## AgCu2YP2 [P-3m1]
r2SCAN results
mean Bader charge (Y): 1.80 e
mean Bader charge (Cu): 0.11 e
mean Bader charge (Ag): 0.23 e
mean Bader charge (P): -1.13 e